Calculated properties

compound  space group  functional  remark  result
Ca3Au2Al7  R-3m  r2SCAN  -  unit cell volume (hexagonal axes, Z = 3) 722.2 Å³; volume per atom 20.06 Å³
AlGaN2  P3m1  SevenNet-0 (machine-learned potential)  -  unit cell volume (4 atoms) 44.65 Å³
FeNi3N  Pm-3m  r2SCAN  -  unit cell volume 51.90 Å³; number of atoms in the cell 5
Ga2AlP3  Cm  PBEsol  -  unit cell volume 485.3 Å³; number of atoms in the cell 24
MgZn4S2Se3  R3m  r²SCAN+rVV10  -  unit cell volume (hexagonal axes) 654.9 Å³; number of atoms in the cell 30; volume per atom 21.83 Å³
TaAs  I41md  PBE  -  unit cell volume (Z = 4) 141.1 Å³; volume per atom 17.64 Å³
MgMnSc4S8  R3m  r2SCAN  -  unit cell volume (hexagonal axes, 42 atoms) 910.6 Å³
Cu3AsTe2Se2  C2  HSE06  -  unit cell volume (16 atoms) 385.0 Å³
CoF2  P42/mnm  r2SCAN  -  unit cell volume (6 atoms) 69.30 Å³; volume per atom 11.55 Å³
Ru2ZrGe  P4/mmm  HSEsol  -  unit cell volume (Z = 1) 58.83 Å³
LaNiIn  P-62m  PET-OMat-S (machine-learned potential)  -  unit cell volume (Z = 3) 204.1 Å³
KBiNiTeO6  Pc  r²SCANh  -  unit cell volume (Z = 2) 249.8 Å³
B3ON2H  Cm  r²SCAN+rVV10  -  unit cell volume 134.0 Å³; number of formula units Z 2
ZrAgSn  I4mm  LDA  -  unit cell volume 118.1 Å³; number of atoms in the cell 6
Pb2CN2Cl2  C2/m  r2SCAN  -  unit cell volume (14 atoms) 300.6 Å³
Cu3SiSe2S2  C2  r2SCAN  -  unit cell volume (16 atoms) 302.2 Å³
MgTi3N  Pm-3m  r²SCAN+SOC  -  unit cell volume (Z = 1) 72.95 Å³
tellurium (Te)  Pm-3m  LDA  -  unit cell volume 30.96 Å³; number of atoms in the cell 1
TiMo3  Immm  r2SCAN  -  unit cell volume (8 atoms) 124.9 Å³
WSiC2  P-4m2  PBEsol  -  unit cell volume 46.86 Å³; number of formula units Z 1; volume per atom 11.72 Å³
Hg4CdSeTe4  R3m  Stillinger-Weber (force field)  -  unit cell volume (hexagonal axes) 977.6 Å³; number of formula units Z 3
BiRuTcO6  R3  r2SCAN  -  unit cell volume (hexagonal axes) 340.7 Å³; number of formula units Z 3
KBrCl2  R-3m  PBEsol  -  unit cell volume (hexagonal axes) 475.4 Å³; number of atoms in the cell 12; volume per atom 39.62 Å³
IrAsSe  P213  r2SCAN  -  unit cell volume 213.0 Å³; number of formula units Z 4
ZrAuZn2  Cmcm  PBEsol  -  unit cell volume (Z = 4) 264.4 Å³; volume per atom 16.53 Å³
Fr6At2Br3  C2/m  r²SCAN+rVV10  -  unit cell volume (22 atoms) 1330 Å³
F  I4/m  rVV10  doubtful: two programs disagree under rVV10  unit cell volume (16 atoms) 246.4 Å³
MgInO2  Pmmn  r2SCAN  -  unit cell volume (32 atoms) 462.7 Å³
La5Pt5Au2  C2/m  r2SCAN  -  unit cell volume (24 atoms) 591.4 Å³; volume per atom 24.64 Å³
LiCuSn2  P-3m1  PBE  -  unit cell volume 85.57 Å³; number of atoms in the cell 4; volume per atom 21.39 Å³
Y2TiAl  P4/nmm  r2SCAN  -  unit cell volume (Z = 2) 206.5 Å³
Hf2Cr3Fe  C2/m  r2SCAN  -  unit cell volume 181.9 Å³; number of formula units Z 2